Simulation summary

orthorhombic Ca2InPN4 (Pmn2_1, orthorhombic) by hybrid DFT (HSE06) -> net moment 0.00 μB/formula unit